Task: estimate the HSE06 result for Li₂FeBO₄ (C222₁).
Answer: net magnetic moment 0.00 μB/formula unit